{"compound": "SrCa(O2)2", "space_group": "C2/m", "method": "r2SCAN", "conventional cell volume (12 atoms) [Å³]": 155.6, "volume per atom [Å³]": 12.97}